formula & space group & case & theory & remark & result \\
\hline
2H-WSe2 & P6_3/mmc & Ta–vacancy defect pair (Ta_W–Va_W) & DFT-HSE06 & Ta_W–v_W(-3) may not be converged & binding energy (positive if they attract) (Ta_W(-1) + v_W(-2) → Ta_W–v_W(-3)) -0.44 eV \\
monoclinic ZrO2 & - & C–F defect pair (C_O–F_i) & DFT-HSE06 & C_O–F_i can rearrange into a lower defect; F_i can rearrange into a lower defect & binding energy (positive if they attract) (Fermi level at the conduction band's bottom) -0.15 eV \\
cubic Sc2O3 & Ia-3 & N on O's site next to Si on Sc's site & DFT-HSE06 & N_O–Si_Sc(+6) may not be converged; the host may rearrange around N_O–Si_Sc(+6) & binding energy (positive if they attract) (Fermi level at the host's own trapped hole's level) 0.98 eV \\
rutile GeO2 & - & N–H defect pair (N_O–H_i) & DFT-HSE06 & N_O–H_i(+6) can rearrange into a lower defect; N_O–H_i(+6) may not be converged; the host may rearrange around N_O–H_i(+6); N_O(+5) can rearrange into a lower defect; N_O(+5) may not be converged; the host may rearrange around N_O(+5) & binding energy (positive if they attract) (N_O(+5) + H_i(+1) → N_O–H_i(+6)) -1.11 eV \\
β-Ga2O3 & C2/m & Si–vacancy defect pair (Si_Ga–Va_O) & PBE0 & - & binding energy (positive if they attract) (Si_Ga(+1) + v_O(0) → Si_Ga–v_O(+1)) -1.07 eV \\
4H-SiC & P63mc & F on C's site next to vanadium (V, which isn't a vacancy) on Si's site & DFT-HSE06 & - & binding energy (positive if they attract) (Fermi level at mid-gap) 1.13 eV; binding energy (positive if they attract) (Fermi level at the conduction band's bottom) 1.73 eV; binding energy (positive if they attract) (between neutral defects) 2.42 eV \\
polar orthorhombic HfO2 & Pca2_1 & Mg–Ta defect pair (Mg_Hf–Ta_Hf) & DFT-HSE06 & the host may rearrange around Mg_Hf(0) & binding energy (positive if they attract) (between neutral defects) 3.85 eV \\
wurtzite ZnO & P63mc & Li on Zn's site next to Sn on Zn's site & DFT-HSE06 & a level of Li_Zn(0) may be missing; Li_Zn probably holds its hole too weakly here & binding energy (positive if they attract) (Fermi level at the valence band's top) 0.97 eV; binding energy (positive if they attract) (between neutral defects) 3.29 eV \\
alpha-quartz SiO2 & P3221 & C on O's site next to a vacancy of O & PBE0 & C_O–v_O(0) has rearranged away from the named sites & binding energy (positive if they attract) (C_O(0) + v_O(0) → C_O–v_O(0)) 0.99 eV \\
zinc-blende SiGe & - & Sb–H defect pair (Sb_Si–H_i), ordered alloy structure & DFT-r2SCAN & Sb_Si–H_i can rearrange into a lower defect & binding energy (positive if they attract) (Sb_Si(+1) + H_i(+1) → Sb_Si–H_i(+2)) -0.40 eV \\
wurtzite GaN & - & P–P defect pair (P_N–P_N) & DFT-HSE06 & - & binding energy (positive if they attract) (Fermi level at the valence band's top) 1.34 eV; binding energy (positive if they attract) (Fermi level at mid-gap) -0.02 eV; binding energy (positive if they attract) (Fermi level at the conduction band's bottom) -0.02 eV; binding energy (positive if they attract) (between neutral defects) -0.02 eV \\
wurtzite AlN & P63mc & C on N's site next to interstitial H & DFT-HSE06 & - & binding energy (positive if they attract) (Fermi level at mid-gap) 2.05 eV; binding energy (positive if they attract) (Fermi level at the conduction band's bottom) -0.46 eV; binding energy (positive if they attract) (between neutral defects) 4.44 eV \\